Simulation summary

Bi2SSe2 (space group Cm); r2SCAN+D3(BJ)+SOC; unit cell volume (Z = 2) 278.8 Å³; volume per atom 27.88 Å³
LaNbO4 (space group Cmc21); MACE-MPA-0 (machine-learned potential); unit cell volume (24 atoms) 340.9 Å³; volume per atom 14.21 Å³
anti-ReO3-type Na3N; r2SCAN+rVV10; volume of the unit cell 103.6 Å³; number of atoms in the cell 4
NbPt6Ga (space group P4/mmm); PET-OMat-S (machine-learned potential); cell volume V 125.7 Å³; number of formula units Z 1; volume per atom 15.72 Å³
Sc4Mo2Al3C3 (space group C2/c); r2SCAN; volume of the unit cell (48 atoms) 745.0 Å³
WMg6 (space group Fm-3m); r2SCAN; unit cell volume (Z = 4) 608.0 Å³; volume per atom 21.72 Å³
NaVWO6 (space group P21/m); r2SCAN; unit cell volume (Z = 2) 234.5 Å³
Rh6PdPt2 (space group P42/mnm); r2SCAN; unit cell volume (18 atoms) 255.6 Å³
L21 Co2FeGe; PBEsol; unit cell volume 181.9 Å³; number of formula units Z 4; volume per atom 11.37 Å³
HfZr2NbN4 (space group P3m1); N12; unit-cell volume (8 atoms) 89.60 Å³
L21 ScCo2Si; r2SCAN; cell volume V (Z = 4) 200.2 Å³
V2CGe (space group R3m); PBEsol; unit cell volume (hexagonal axes) 137.8 Å³; number of atoms in the cell 12
Al2PBr3 (space group I-42d); r2SCAN; unit cell volume 2679 Å³; number of formula units Z 16
ZrGeO4 (space group I41/amd); r2SCAN; unit cell volume (24 atoms) 282.7 Å³; volume per atom 11.78 Å³
KNa2Au3C6 (space group C2/m); r2SCAN; cell volume (24 atoms) 484.0 Å³; volume per atom 20.17 Å³
PbSi9 (space group R3m); r2SCAN; unit cell volume (hexagonal axes, Z = 3) 652.0 Å³